Simulation summary

[optB88-vdW] MoWSe2Te2 (P3m1): unit cell volume = 145.0 Å³, number of formula units Z = 1
[r2SCAN meta-GGA] MgLi2S2 (P3m1): cell volume V (Z = 1) = 88.60 Å³, volume per atom = 17.72 Å³
[r2SCAN meta-GGA] HgBaKSb (P42/mmc): unit cell volume (8 atoms) = 288.8 Å³, volume per atom = 36.09 Å³
[BEEF-vdW] Cr3Si (Pm-3n): conventional cell volume = 92.08 Å³, number of atoms in the cell = 8, volume per atom = 11.51 Å³
[SevenNet-0 (machine-learned potential)] SrLa7 (Immm): conventional cell volume (16 atoms) = 634.0 Å³, volume per atom = 39.62 Å³
[r2SCAN meta-GGA] Pt2Rb8AsP3 (Cm): unit cell volume = 1078 Å³, number of formula units Z = 2
[r2SCAN+rVV10] PbTlTeBr (Cmcm): conventional cell volume = 536.3 Å³, number of formula units Z = 4
[r2SCAN meta-GGA] NiZrSiP (P4/nmm): cell volume V = 117.7 Å³, number of formula units Z = 2
[mBEEF] MoCl3 (R-3c) (remark: not the ground state): unit cell volume (hexagonal axes) = 563.0 Å³, number of atoms in the cell = 24, volume per atom = 23.46 Å³
[DFT (PBEsol)] CuNi3 (Imm2): conventional cell volume = 84.81 Å³, number of formula units Z = 2
[r2SCAN+rVV10] SnCsCl5 (P-1): unit cell volume = 403.9 Å³, number of formula units Z = 2
[r2SCAN meta-GGA] Cd2MgSeTe2 (Cm): unit cell volume = 388.4 Å³, number of atoms in the cell = 12, volume per atom = 32.36 Å³
[r2SCAN meta-GGA] PbF2 (Fm-3m): volume of the conventional unit cell (12 atoms) = 207.4 Å³
[PET-OMat-S (machine-learned potential)] InGaAs2 (R-3m): unit cell volume (hexagonal axes) = 259.1 Å³, number of atoms in the cell = 12
[DFT (PBEsol)] Cu2Ni (P-3m1): unit cell volume = 32.83 Å³, number of formula units Z = 1
[SCAN] TiNbAl6 (Cmmm): unit cell volume (16 atoms) = 250.4 Å³